| Crystal | Symmetry | Theory | Remark | Result |
|---|---|---|---|---|
| InF | P4/nmm | r2SCAN+rVV10 | has imaginary modes | most imaginary phonon frequency -59 cm-1 |
| orthorhombic perovskite BaTiO3 | - | r²SCAN | has imaginary modes | most imaginary phonon frequency -74 cm-1; highest phonon frequency 782 cm-1; highest longitudinal phonon frequency at gamma 720 cm-1 |
| CaCr(PO4)2 | C2/m | r2SCAN+U | has imaginary modes | most imaginary phonon frequency -73 cm-1 |